Calculated properties

We ran r2SCAN+U on Cu3TiO4 (P2/m) and found that its first-neighbor distance r(Cu–O) is 1.79 Å and its first-neighbor distance r(Ti–O) is 1.94 Å.